Computed values

Ti3Cu3Sb4 (space group P-3m1) by r2SCAN+rVV10 → unit cell volume 1559 Å³, number of formula units Z 8
Tb3Ni2Bi2Sb (space group P6_3/mmc) by PBE → unit cell volume 390.7 Å³, number of formula units Z 2, volume per atom 24.42 Å³
Ba2AlH7 (space group C2/c) by r2SCAN → unit cell volume (Z = 8) 1126 Å³
InAlSb2 (space group P-4m2) by PET-MAD-S 1.6 (machine-learned potential) → unit cell volume 128.5 Å³, number of formula units Z 1, volume per atom 32.13 Å³
MgRhPdSb (space group P4/nmm) by r2SCAN → unit cell volume 131.5 Å³, number of atoms in the cell 8
GaAlB2N4 (space group P-6m2) by PBE+D3(BJ) → unit cell volume 90.94 Å³, number of formula units Z 1
ZrTiNi2Si2 (space group Amm2) by r2SCAN → unit cell volume 176.4 Å³, number of formula units Z 2, volume per atom 14.70 Å³
1T-SnSSe by PBE+D3(BJ) → unit cell volume 72.12 Å³, number of atoms in the cell 3
Pb4Sb2O (space group I4/mmm) by HSE06 → unit cell volume 395.6 Å³, number of atoms in the cell 14, volume per atom 28.26 Å³
GaAl2P2Sb (space group P3m1) by PBEsol+D3(BJ) → unit cell volume 135.5 Å³, number of atoms in the cell 6
MoSnPtTe6 (space group Cm) by MACE-MPA-0 (machine-learned potential) → unit cell volume (Z = 2) 520.1 Å³, volume per atom 28.90 Å³
La2AgInSb4 (space group P-4m2) by r2SCAN → unit cell volume 225.6 Å³, number of formula units Z 1